First-principles data

DFT-r2SCAN run on monoclinic ZrPd2Au6 [C2/m, monoclinic] finished: volume-normalized absorption cross section of a small nanosphere in water (400–700 nm) = 13 μm²/μm³, volume-normalized absorption cross section of a small nanosphere in water (700–1350 nm) = 5.2 μm²/μm³
DFT-r2SCAN run on (10-10)-oriented hexagonal Hf2GeN surface [P63/mmc, hexagonal] finished: work function φ = 3.34 eV
DFT-r2SCAN run on tetragonal CaMgAsF [P4/nmm, tetragonal] finished: total magnetic moment per atom = 0.00 Bohr magnetons per atom
DFT-r2SCAN run on BaCaAg2Te2F2 [P4mm], at 3 GPa (remark: without LO-TO splitting) finished: ω_max(Γ) = 276 cm⁻¹